Formula  Symmetry  Functional  Remark  Result
trigonal Ti5TaAl2C4  P-3m1  PBEsol  -  cell volume V 151.1 Å³; number of atoms in the cell 12; volume per atom 12.59 Å³
trigonal Sc6In5S11  P-3m1  r2SCAN+rVV10  -  cell volume V 477.8 Å³; number of formula units Z 1; volume per atom 21.72 Å³
rhombohedral K6Au2Se3S  R3  r2SCAN  -  cell volume V (hexagonal axes) 1225 Å³; number of formula units Z 3; volume per atom 34.04 Å³
orthorhombic Ba3Br2Cl4  Amm2  r2SCAN  -  cell volume V 570.7 Å³; number of formula units Z 2
monoclinic Mn2Ru5RhGa4  Cm  PBEsol  not the ground state  cell volume V 315.4 Å³; number of formula units Z 2
tetragonal Y2AuIn8  P4/mmm  r2SCAN  -  cell volume V (11 atoms) 269.6 Å³; volume per atom 24.51 Å³
monoclinic Sr3Ca3Ga4As8  C2  HSE06  -  cell volume V (36 atoms) 929.4 Å³
triclinic Li3Fe4SnO8  P-1  PBE+U  -  cell volume V (Z = 1) 161.8 Å³
KNbO3  Pm-3m  r2SCAN  -  cell volume V (5 atoms) 63.84 Å³
LuCuCd  P63/mmc  r2SCAN  -  cell volume V (6 atoms) 119.1 Å³
orthorhombic La2RhGa5  Cmcm  r2SCAN  -  cell volume V 670.1 Å³; number of formula units Z 4
Ag2Cr2O7  P-1  r2SCAN  -  cell volume V 291.9 Å³; number of atoms in the cell 22
cubic PbVO3  Pm-3m  PBEsol  -  cell volume V (Z = 1) 56.99 Å³
orthorhombic Ba2Al3Si  Pmm2  r2SCAN  -  cell volume V 178.7 Å³; number of formula units Z 1
rhombohedral Rb2Ir3O8  R-3m  r2SCAN  -  cell volume V (hexagonal axes, Z = 3) 630.6 Å³
Zr4N4BrClI2  Aem2  r2SCAN+D3(BJ)  -  cell volume V 1108 Å³; number of atoms in the cell 48